Simulation summary

Within r²SCAN, RbLiMoO4 (P213) is found to have a ρ_calc of 3.15 g/cm^3, a formation energy with respect to competing phases of -9 meV atom⁻¹ and an E_coh per atom of 5.07 eV per atom.
Within r²SCAN, Mg2IrH7 (Fm-3m) is found to have a ρ_calc of 5.60 g/cm^3, a formation energy with respect to competing phases of 162 meV atom⁻¹ and an E_coh per atom of 2.91 eV per atom.